First-principles data

PBEsol run on Hg6SeTe5 (P-4m2, No. 115) finished: volume of the unit cell = 402.5 Å³, number of atoms in the cell = 12
PBEsol run on TaV2NbSi4 (tantalum vanadium niobium silicide) (Pmmm, No. 47) finished: volume of the unit cell = 112.7 Å³, number of atoms in the cell = 8